Calculated properties

crystal; space group; system; theory; result; expt.
monoclinic TiEuPrO₄; P2₁/c; -; r²SCAN+U; formation energy per atom -3.3 eV atom⁻¹; -
La2MgNi4Ge3; P-4m2; -; r2SCAN meta-GGA; "G 36.9 GPa; Young's modulus E 99.5 GPa; Poisson's ratio σ 0.35; ρ_calc 7.19 g/cm3; incompressibility K 108 GPa; universal anisotropy 0.73"; -
Al₂ZnO₄ spinel; -; at the r2SCAN geometry; r²SCAN with independent particles and HSE06's gap, at long wavelengths; "real part of the refractive index 1.74; birefringence 0.000"; refractive index 1.8 (gahnite, at 589 nm)
orthorhombic InAuMg₄; Pmmm; -; r2SCAN meta-GGA; volume 22 Å^3/atom; -
orthorhombic Ag₆Y₅Ba; Cmmm; -; r2SCAN meta-GGA; "unscreened free-carrier plasma energy ħω_p 3.85 eV; lowest unscreened intraband plasma energy over electric-field directions 3.70 eV; lowest volume plasmon energy Ep 10.94 eV; −ε′/ε″ (633 nm) 0.42; opaque-surface solar absorptance α_sol 40 %; visible transmittance T_vis at a film thickness of 10 nm 52 %"; -
MgS; P63mc; holes; HSE06 with spin–orbit coupling; "thermoelectric power (TEP) at 900 K with doping of 1e+18 per cubic centimetre 825 μV K⁻¹; thermoelectric power (TEP) at 900 K with doping of 1e+19 per cubic centimetre 627 μV K⁻¹; thermoelectric power (TEP) at 900 K with doping of 1e+20 per cubic centimetre 430 μV K⁻¹; thermoelectric power (TEP) at 900 K with doping of 1e+21 per cubic centimetre 242 μV K⁻¹"; -
rhombohedral BiCr₃B₄O₁₂; R32; at T = 300 K; r²SCAN+U; "cutoff frequency for 50% of the phonon heat transport in 100 nm grains 125 1/cm; cutoff frequency for 90% of the phonon heat transport in 100 nm grains 286 1/cm"; -
triclinic VMnLi₄As₃O₁₂; P1; -; PBEsol+SOC; "max. atomic spin moment ms 4.438 Bohr magnetons; largest absolute orbital contribution to an atom's magnetic moment 0.118 Bohr magnetons"; -